Computed values

r2SCAN predicts that CaAs2O6 (P63/mcm) (at 300 K) has a cubic forces at classical thermal displacements percent of harmonic of 11, a four phonon percent of heat carrying phonons scattering of 3 and a tunnelling percent of conductivity of 3.
r2SCAN predicts that Fe4NiRh (C2/m) has a states at the Fermi level per eV per atom of its element (Fe 3d) of 0.72, a states at the Fermi level per eV per atom of its element (Ni 3d) of 0.95 and a states at the Fermi level per eV per atom of its element (Rh 4d) of 0.33.
r2SCAN gives La3Cu2Ge3 (Cmcm) a calculated band gap of 0.00 eV.
r2SCAN gives ScTiSi (P-62m) a colour CIELAB (L*) of 74, a colour CIELAB (a*) of -1, a colour CIELAB (b*) of -3 and a colour CIELAB (C*) of 3.
r²SCAN+rVV10 gives B6As (Cmcm) a shear modulus of 181 GPa and a Young's modulus of 414 GPa.
r²SCAN with spin–orbit coupling predicts that Ti2CrNi (P4/mmm) has an orbital moments (spins along c, Ni) of 0.001 μB and an orbital moments (spins along a, Ni) of 0.003 μB.
r2SCAN predicts that LaMn6GaGe5 (Amm2) (remark: metallic, and in good metals electrons carry most of the heat) has a bulk over shear modulus of 1.26, a longitudinal sound speed of 4.67 km/s, a transverse sound speed of 2.90 km/s, a mean sound speed of 3.20 km/s, a Debye temperature of 373 K and a minimum lattice thermal conductivity of 0.90 W/(m K).
r2SCAN gives Ba8NiAu2Zn (P2/m) a site moments (Zn) of 0.12 μB.